Q: What does r²SCAN+U+rVV10 give for NiSe2O5 in C2/c?
A: The ΔE to next VB (same spin) is 0.01 eV.

Q: What does r²SCAN give for CuMgSe$_2$O$_8$ in P2$_1$/c?
A: The G is 37.4 GPa, the Young's modulus is 92.7 GPa, the Poisson ratio is 0.24, the ρ is 4.11 g/cm3, the bulk modulus is 51.8 GPa and the A^U is 0.83.